Simulation summary

| Compound | Symmetry | Functional | Result |
|---|---|---|---|
| Ti-Pd-Au-In compound Ti2PdAu3In2 | P-4m2, tetragonal | DFT-r2SCAN | unit-cell volume 140.7 Å³; number of formula units Z 1 |
| GeTeSe4 | P21/m, monoclinic | r2SCAN+rVV10 | unit-cell volume (Z = 2) 334.6 Å³ |
| tetragonal SrTiO3 | I4/mcm | r2SCAN+U+rVV10 | unit-cell volume 237.0 Å³; number of formula units Z 4 |
| MgGeSe3 | R-3 | DFT (LDA) | unit-cell volume (hexagonal axes) 648.0 Å³; number of formula units Z 6; volume per atom 21.60 Å³ |